- Hf2Ir5Au [P4/mmm]: r2SCAN density ρ 20.18 g/cm^3, ΔE vs. competing phases 23 meV atom⁻¹, E_coh 7.25 eV atom⁻¹, density of states at the Fermi energy 0.48 per eV per atom
- Cs2LiAlSb2 [Ibam], gap: HSE06, wavelength: 589, thickness: 500: r2SCAN+rVV10 with independent particles and HSE06's gap, at long wavelengths independent-particle refractive index in the long-wavelength limit 2.73, static birefringence Δn (IPA) 0.218
- Ti6AuIn [Fm-3m]: r2SCAN density ρ 6.98 g/cm^3, E_coh 4.47 eV atom⁻¹, density of states at the Fermi energy 0.719 per eV per atom
- ScRhP [Pnma]: PBE density ρ 6.49 g/cm^3, ΔE vs. competing phases -145 meV atom⁻¹, E_coh 5.75 eV atom⁻¹, density of states at the Fermi energy 0.70 per eV per atom
- Hf2CoCuSn2 [P3m1]: r2SCAN density ρ 10.88 g/cm^3, E_coh 5.01 eV atom⁻¹, density of states at the Fermi energy 0.11 per eV per atom
- WGeTi [I4mm]: SevenNet-l3i5 (machine-learned potential) lowest zone-center optical phonon frequency (negative if imaginary) 128.2 cm^-1
- AuGaCl4 [P-1]: rev-vdW-DF2 enthalpy of formation -0.89 eV atom⁻¹
- Ca3SnS4 [Pmn21]: r2SCAN volume per atom 23.6 Å³/atom
- NiAg [I41/amd]: PET-OMat-S (machine-learned potential) lowest zone-center optical phonon frequency (negative if imaginary) 128.1 cm^-1
- BeMn(OH)4 [P21]: PBE maximum magnetic moment on an individual atom 3.88 μ_B, saturation magnetization 0.00 T, energetic preference for ferromagnetism over the lowest-lying alternative ordering -68 meV per magnetic atom
- CsK2Au3As2 [R-3m]: r2SCAN+rVV10 density ρ 7.04 g/cm^3, E_coh 3.10 eV atom⁻¹
- MnSiN2 [I-42d]: r2SCAN calculated minimum direct band gap 2.39 eV
- PtS2 [P-3m1], two-dimensional crystal, 1L: SevenNet-0+D3(BJ) (machine-learned potential) cleavage energy 0.72 J m-2
- CdMnSe2 [R-3m], +2.4% biaxial strain in the (0001) plane: PBEsol volume per atom 21.1 Å³/atom
- NaMnTiTe4 [Pm]: r2SCAN enthalpy of formation -0.75 eV atom⁻¹
- Ta3NbC4 [P4/mmm]: PBEsol single-crystal elastic constant C33 780.6 GPa, single-crystal elastic constant C44 173.6 GPa, Poisson's ratio ν_H in the Hill approximation 0.238, longitudinal wave velocity of the polycrystalline aggregate 6.962 km/s, isotropic aggregate V_S 4.080 km/s, Debye temperature derived from elastic moduli 606.1 K
- TiTaIrPt5 [P4/mmm]: r2SCAN net magnetic moment μ 0.00 μ_B/atom
- Pd2BrCl3 [P1], temperature: 300, bands: hse06, carriers: holes, doping: 19: AMSET (r2SCAN's bands fitted to HSE06's, with spin-orbit coupling) AMSET-calculated p-type mobility at 300 K along the axis with the second-highest mobility 58 cm2/V·s, relative contribution of polar optical phonons to hole scattering in the pure crystal at 300 K 79 %, intrinsic hole–polar-phonon scattering rate at 300 K 14.4 per ps, AMSET-predicted p-type electrical conductivity at a carrier density of 10¹⁹ cm⁻³ and T = 300 K 40 S/cm, Seebeck coefficient calculated with AMSET at 300 K and a hole concentration of 10¹⁹ cm⁻³ 377 μV/K
- InF3 [R-3c], temperature: 300: Boltzmann equation in PET-OMAD (on a structure that the potential relaxed and DFT didn't) thermal-conductivity-weighted median phonon mean free path at 300 K from the BTE with a machine-learning interatomic potential 13.3 nm
- SnGe3 [P3m1]: TPSS calculated gap between the highest occupied and lowest unoccupied levels 0.000 eV
- CoNbF6 [P-1]: r2SCAN+U density ρ 3.99 g/cm^3, ΔE vs. competing phases 39 meV atom⁻¹
- BiOF [Pnma]: r2SCAN density ρ 9.27 g/cm^3, ΔE vs. competing phases 15 meV atom⁻¹, E_coh 3.93 eV atom⁻¹ [experiment: BiOF (zavaritskite, P4/nmm): density = 9.21 g/cm³ (calculated from X-ray cell)]
- NiSbTe [P3m1]: r2SCAN+rVV10, for the best-conducting or the mean polarisation lowest plasmon energy (best-conducting or mean polarization) 17.72 eV
- KYCd2Te4 [P-3m1]: r2SCAN+rVV10 density ρ 5.12 g/cm^3, ΔE vs. competing phases 35 meV atom⁻¹, E_coh 3.30 eV atom⁻¹
- U3Au4Ga4 [C2/m]: r2SCAN density ρ 12.88 g/cm^3, ΔE vs. competing phases 38 meV atom⁻¹, E_coh 4.18 eV atom⁻¹, density of states at the Fermi energy 0.63 per eV per atom
- Tl2C6S [P-3m1]: r2SCAN+rVV10 net magnetic moment μ 0.00 μ_B/atom
- Si2O3Br2 [P-4]: r2SCAN net magnetic moment μ 0.00 μ_B/atom
- Pb2AlCl7 [Pmn21]: r2SCAN+rVV10 ΔE vs. competing phases 25 meV atom⁻¹
- NbZrN2 [P4/nmm]: SevenNet-0 (machine-learned potential) lowest zone-center optical phonon frequency (negative if imaginary) 44.74 cm^-1
- Tc2BeB [Amm2]: r2SCAN net magnetic moment μ 0.00 μ_B/atom
- YOI [R-3m]: HSE06+D3 enthalpy of formation -2.91 eV atom⁻¹
- Ca3Mg3Ge2S8 [R3m]: HSE06 volume per atom 20.5 Å³/atom